First-principles data

Within r²SCAN+rVV10, SbICl8 (P41) is found to have a ΔE_hull of 0.0 meV atom⁻¹, a cohesive energy (E_coh) of 2.17 eV atom⁻¹, a mass density of 3.09 g cm⁻³ and a formation energy E_f calculated with spin–orbit coupling (SOC) of -0.692 eV atom⁻¹. Experiment gives SbICl8 (tetragonal) a density of 3 g/cm³ (single crystal, X-ray density, single-crystal X-ray diffraction).
Within r2SCAN meta-GGA, HoAsS (Pnma) (at 300 K) is found to have a phonon frequency below which 50% of the heat is carried for a grain size of 100 nm of 98 cm^-1 and a phonon frequency below which 90% of the heat is carried for a grain size of 100 nm of 194 cm^-1.
Within HSE06 hybrid DFT, AgAlTeSe (Cc) is found to have a theoretical direct band gap of 2.14 eV, a theoretical band gap in the presence of spin-orbit coupling of 2.04 eV and a theoretical lowest direct energy gap with spin–orbit effects of 2.04 eV.
Within r2SCAN meta-GGA, CsCl-type SmCd (Pm-3m) is found to have a real part of the dielectric function at 633 nm of -0.84 and a dielectric loss factor ε″ at 633 nm wavelength of 17.
Within r²SCAN+rVV10, La₆P₂NS₃ (C2/m) is found to have a density of states at the Fermi energy of 0.36 per eV per atom.
Within r2SCAN meta-GGA, Sr₂Pd₆AuGe (C2/m) is found to have a ΔE_f of -0.55 eV atom⁻¹.
Within r2SCAN meta-GGA, Sc₂TiAl (P4/mmm) is found to have a ΔE_f of -0.24 eV atom⁻¹.
Within the study of a defect (r²SCAN, against HSE06's band edges, with one trapped carrier's self-interaction removed), a Zn_In center in In₄GeS₄ (Pa3̄) is found to have a formation energy of the defect with the Fermi level at mid-gap, under growth conditions that favour it of 1.29 eV.